Calculated properties

- ordered Ba₁.₅Sr₀.₅Bi₂O₅ in Pmc2₁, No. 26: DFT-HSE06 (remark: doubtful: it includes the strain energy of another functional's geometry) E_mix (ref. Sr₂Bi₂O₅ and Ba₂Bi₂O₅, both Pnma) 2.680 meV/atom